{"formula": "Y2Au4ZnSi3", "sg": "P-4m2", "xc": "DFT (r2SCAN)", "ρλ along the worst axis [×10⁻¹⁶ Ω m²]": 21.2}
{"formula": "Ni5Si3", "sg": "Cmmm", "xc": "DFT (r2SCAN)", "ρλ along the worst axis [×10⁻¹⁶ Ω m²]": 14.4}
{"formula": "tetragonal Fe6GaGe", "sg": "P4/mmm", "xc": "DFT (r2SCAN)", "ρλ along the worst axis [×10⁻¹⁶ Ω m²]": 10.4, "degree of spin polarization of the current [%]": 73}
{"formula": "monoclinic ZrMnZn11", "sg": "C2/m", "xc": "DFT (r2SCAN)", "ρλ along the worst axis [×10⁻¹⁶ Ω m²]": 41.2}
{"formula": "orthorhombic YMgInSn", "sg": "Pmmm", "xc": "DFT (r2SCAN)", "ρλ along the worst axis [×10⁻¹⁶ Ω m²]": 14.3}
{"formula": "orthorhombic Pd5AuSn4", "sg": "Immm", "xc": "DFT (r2SCAN)", "ρλ along the worst axis [×10⁻¹⁶ Ω m²]": 20.4}
{"formula": "tetragonal Zr8Ag", "sg": "I4/mmm", "xc": "DFT (r2SCAN)", "ρλ along the worst axis [×10⁻¹⁶ Ω m²]": 17.2}
{"formula": "orthorhombic LaPd5Al2", "sg": "Immm", "xc": "DFT (r2SCAN)", "ρλ along the worst axis [×10⁻¹⁶ Ω m²]": 20.4}
{"formula": "LaMnGe2", "sg": "Cmcm", "xc": "DFT (r2SCAN)", "ρλ along the worst axis [×10⁻¹⁶ Ω m²]": 45.3}
{"formula": "hexagonal Sc6Hf2Zr", "sg": "P-6m2", "xc": "DFT (r2SCAN)", "ρλ along the worst axis [×10⁻¹⁶ Ω m²]": 204, "degree of spin polarization of the current [%]": 10}
{"formula": "Mg3NiAg2In3", "sg": "P-62m", "xc": "DFT (r2SCAN)", "ρλ along the worst axis [×10⁻¹⁶ Ω m²]": 14.4}
{"formula": "tetragonal Sc2Mg3", "sg": "P4/mmm", "xc": "DFT (r2SCAN)", "ρλ along the worst axis [×10⁻¹⁶ Ω m²]": 67.0}
{"formula": "Sr2MgPt4Sb3", "sg": "P-4m2", "xc": "DFT (r2SCAN)", "ρλ along the worst axis [×10⁻¹⁶ Ω m²]": 25.5}
{"formula": "CaMgAu", "sg": "Pnma", "xc": "DFT (r2SCAN)", "ρλ along the worst axis [×10⁻¹⁶ Ω m²]": 20.6}
{"formula": "orthorhombic Ti2NiIr", "sg": "Fmmm", "xc": "DFT (r2SCAN)", "ρλ along the worst axis [×10⁻¹⁶ Ω m²]": 11.3}
{"formula": "tetragonal Mg3Ni2Ag", "sg": "P4/mmm", "xc": "DFT (r2SCAN)", "ρλ along the worst axis [×10⁻¹⁶ Ω m²]": 12.3}
{"formula": "rhombohedral ordered TiSb0.5P0.5", "sg": "R3m", "xc": "DFT (r2SCAN)", "ρλ along the worst axis [×10⁻¹⁶ Ω m²]": 113}
{"formula": "tetragonal La2Rh3IrSi4", "sg": "P-4m2", "xc": "DFT (r2SCAN)", "ρλ along the worst axis [×10⁻¹⁶ Ω m²]": 34.9}
{"formula": "Fe2Ge", "sg": "Pnma", "xc": "DFT (r2SCAN)", "ρλ along the worst axis [×10⁻¹⁶ Ω m²]": 13.2, "degree of spin polarization of the current [%]": 66}
{"formula": "Y6Ru5Cu", "sg": "Cmmm", "xc": "DFT (r2SCAN)", "ρλ along the worst axis [×10⁻¹⁶ Ω m²]": 15.5}
{"formula": "monoclinic Ca3Cu3Ag", "sg": "C2/m", "xc": "DFT (r2SCAN)", "ρλ along the worst axis [×10⁻¹⁶ Ω m²]": 23.1}
{"formula": "tetragonal Ca5Cu3", "sg": "I4/mcm", "xc": "DFT (r2SCAN)", "ρλ along the worst axis [×10⁻¹⁶ Ω m²]": 25.0}
{"formula": "tetragonal Zn2RhO4", "sg": "P4_122", "xc": "DFT (r2SCAN)", "ρλ along the worst axis [×10⁻¹⁶ Ω m²]": 302, "degree of spin polarization of the current [%]": -100}
{"formula": "Ta5Ru6Sn", "sg": "P2/m", "xc": "DFT (r2SCAN)", "ρλ along the worst axis [×10⁻¹⁶ Ω m²]": 28.3}
{"formula": "tetragonal Zr2CuAl8", "sg": "P4/mmm", "xc": "DFT (r2SCAN)", "ρλ along the worst axis [×10⁻¹⁶ Ω m²]": 17.1}
{"formula": "Ni2ZnIn2", "sg": "P-3m1", "xc": "DFT (r2SCAN)", "ρλ along the worst axis [×10⁻¹⁶ Ω m²]": 13.4}
{"formula": "tetragonal YbRh2Ge2", "sg": "I4/mmm", "xc": "DFT (r2SCAN)", "ρλ along the worst axis [×10⁻¹⁶ Ω m²]": 19.4}
{"formula": "hexagonal Mn3AsO8", "sg": "P6_3mc", "xc": "r2SCAN+U", "ρλ along the worst axis [×10⁻¹⁶ Ω m²]": 62.4, "degree of spin polarization of the current [%]": 100}
{"formula": "tetragonal Y2Mg17Ru4", "sg": "I-42m", "xc": "DFT (r2SCAN)", "ρλ along the worst axis [×10⁻¹⁶ Ω m²]": 38.7}
{"formula": "orthorhombic AgSnTeSe4", "sg": "Imma", "xc": "r2SCAN+rVV10", "ρλ along the worst axis [×10⁻¹⁶ Ω m²]": 63.2}
{"formula": "trigonal ordered Na2Ba0.25Sr0.75", "sg": "P3m1", "xc": "DFT (r2SCAN)", "ρλ along the worst axis [×10⁻¹⁶ Ω m²]": 43.0}
{"formula": "Ca3MgCu2", "sg": "C2/m", "xc": "DFT (r2SCAN)", "ρλ along the worst axis [×10⁻¹⁶ Ω m²]": 22.0}